When ordered Na0.75Li0.25H in Pm-3m is calculated with PET-MAD-S 1.6+D3(BJ) (machine-learned potential), the unit cell volume (8 atoms) is 95.32 Å³ and the volume per atom is 11.91 Å³.